formula; space group; method; temperature coefficient of resistivity at 300 K [% per K]; volume resistivity at 77 K [μΩ cm]; 8 nm wire resistivity at 300 K along the best of three axes [μΩ cm]; current-weighted electron mean free path at 300 K [nm]; Drude scattering time τ at 300 K [fs]; electronic heat conductivity λ_e at 300 K by the Wiedemann–Franz–Lorenz law [W/m-K]
PdPt2Zn3; P4/mmm, #123; PBEsol + SOC; 0.35; 0.72; 14; 33; 27; 190